Fe1 Ir3 [P6₃/mmc] / r2SCAN meta-GGA / DOS at the Fermi level (SOC included): 0.77 per eV per atom / cohesive energy with SOC: 6.02 eV per atom
La2YCu2Ga2 [R-3m] / r2SCAN meta-GGA / partial DOS of La 5d states at EF per eV and La atom: 0.90 / partial DOS of La 4f states at EF per eV and La atom: 0.13 / partial DOS of Y 4d states at EF per eV and Y atom: 0.66 / partial DOS of Cu 3d states at EF per eV and Cu atom: 0.090 / partial DOS of Ga 4s states at EF per eV and Ga atom: 0.023 / partial DOS of Ga 4p states at EF per eV and Ga atom: 0.37